{"compound": "Ca1 Ga2 N2", "space_group": "R-3m, No. 166", "system": "temperature: 300", "method": "DFT-r2SCAN", "max. principal κ_L (300 K, BTE, r2SCAN) [W/(m·K)]": 23.41, "average lattice thermal conductivity κ_L at 300 K without isotope scattering (Boltzmann transport equation, r2SCAN) [W/(m·K)]": 23.36, "Γ_4ph/Γ_total of heat-carrying phonons at 300 K (r2SCAN, BTE) [%]": 3.6, "mean free path above which phonons carry half of the heat at 300 K (Boltzmann transport, r²SCAN) [nm]": 51.0, "κ_L along a at 300 K (BTE, r2SCAN) [W/(m·K)]": 23.41, "lattice thermal conductivity along the b axis at 300 K (BTE, r2SCAN) [W/(m·K)]": 23.41}
{"compound": "Bi1 Cd1 I3 Te1", "space_group": "P3m1, No. 156", "system": "temperature: 300", "method": "r2SCAN+rVV10", "max. principal κ_L (300 K, BTE, r2SCAN) [W/(m·K)]": 1.54, "average lattice thermal conductivity κ_L at 300 K without isotope scattering (Boltzmann transport equation, r2SCAN) [W/(m·K)]": 1.15, "Γ_4ph/Γ_total of heat-carrying phonons at 300 K (r2SCAN, BTE) [%]": 9.9, "mean free path above which phonons carry half of the heat at 300 K (Boltzmann transport, r²SCAN) [nm]": 14.2, "κ_L along a at 300 K (BTE, r2SCAN) [W/(m·K)]": 1.54, "lattice thermal conductivity along the b axis at 300 K (BTE, r2SCAN) [W/(m·K)]": 1.54}
{"compound": "Ag2 Ca1 S4 Sn1", "space_group": "P-42m, No. 111", "method": "DFT-r2SCAN", "max. principal κ_L (300 K, BTE, r2SCAN) [W/(m·K)]": 0.78}
{"compound": "Ag1 Au1 Cu2 Dy4 Se6 Sr4 Te6", "space_group": "Pm, No. 6", "system": "temperature: 300", "method": "r2SCAN+rVV10", "max. principal κ_L (300 K, BTE, r2SCAN) [W/(m·K)]": 0.94, "average lattice thermal conductivity κ_L at 300 K without isotope scattering (Boltzmann transport equation, r2SCAN) [W/(m·K)]": 0.70, "Γ_4ph/Γ_total of heat-carrying phonons at 300 K (r2SCAN, BTE) [%]": 13.0, "mean free path above which phonons carry half of the heat at 300 K (Boltzmann transport, r²SCAN) [nm]": 6.7, "κ_L along a at 300 K (BTE, r2SCAN) [W/(m·K)]": 0.61, "lattice thermal conductivity along the b axis at 300 K (BTE, r2SCAN) [W/(m·K)]": 0.94}
{"compound": "cubic gallium antimonide", "method": "r2SCAN+rVV10", "max. principal κ_L (300 K, BTE, r2SCAN) [W/(m·K)]": 37.70}
{"compound": "Bi2ZnO6", "space_group": "P42/mnm", "system": "temperature: 300, grain: 50", "method": "DFT-r2SCAN", "remark": "without scattering by electrons", "max. principal κ_L (300 K, BTE, r2SCAN) [W/(m·K)]": 7.94, "average lattice thermal conductivity κ_L at 300 K without isotope scattering (Boltzmann transport equation, r2SCAN) [W/(m·K)]": 7.86, "κ_L along a at 300 K (BTE, r2SCAN) [W/(m·K)]": 7.94, "lattice thermal conductivity along the b axis at 300 K (BTE, r2SCAN) [W/(m·K)]": 7.94, "κ_ph ∥ c (300 K, BTE, r2SCAN) [W/(m·K)]": 7.60}
{"compound": "Mg2 S1 Se1", "space_group": "R-3m, No. 166", "system": "temperature: 300", "method": "r2SCAN+rVV10", "max. principal κ_L (300 K, BTE, r2SCAN) [W/(m·K)]": 6.05, "average lattice thermal conductivity κ_L at 300 K without isotope scattering (Boltzmann transport equation, r2SCAN) [W/(m·K)]": 6.24, "Γ_4ph/Γ_total of heat-carrying phonons at 300 K (r2SCAN, BTE) [%]": 11.6, "mean free path above which phonons carry half of the heat at 300 K (Boltzmann transport, r²SCAN) [nm]": 15.9, "κ_L along a at 300 K (BTE, r2SCAN) [W/(m·K)]": 6.05, "lattice thermal conductivity along the b axis at 300 K (BTE, r2SCAN) [W/(m·K)]": 6.05}
{"compound": "Bi1 Er1 O4", "space_group": "P2/c, No. 13", "method": "DFT-r2SCAN", "max. principal κ_L (300 K, BTE, r2SCAN) [W/(m·K)]": 3.43}
{"compound": "Cd1 Cl1 O3 V1", "space_group": "Pnma, No. 62", "method": "DFT-r2SCAN", "max. principal κ_L (300 K, BTE, r2SCAN) [W/(m·K)]": 3.49}
{"compound": "beta-cristobalite SiO2", "space_group": "I-42d", "system": "temperature: 300", "method": "DFT-r2SCAN", "max. principal κ_L (300 K, BTE, r2SCAN) [W/(m·K)]": 11.94, "average lattice thermal conductivity κ_L at 300 K without isotope scattering (Boltzmann transport equation, r2SCAN) [W/(m·K)]": 11.55, "Γ_4ph/Γ_total of heat-carrying phonons at 300 K (r2SCAN, BTE) [%]": 30.9, "mean free path above which phonons carry half of the heat at 300 K (Boltzmann transport, r²SCAN) [nm]": 9.9, "κ_L along a at 300 K (BTE, r2SCAN) [W/(m·K)]": 11.94, "lattice thermal conductivity along the b axis at 300 K (BTE, r2SCAN) [W/(m·K)]": 11.94, "observed": "SiO2 (quartz, P3121): thermal conductivity = 6.2 W/(m K) (in the basal plane)"}
{"compound": "MgBeSn2As4", "space_group": "I-4", "method": "r2SCAN+rVV10", "max. principal κ_L (300 K, BTE, r2SCAN) [W/(m·K)]": 16.42}
{"compound": "double perovskite Ca2ScSbO6", "method": "DFT-r2SCAN", "max. principal κ_L (300 K, BTE, r2SCAN) [W/(m·K)]": 7.41}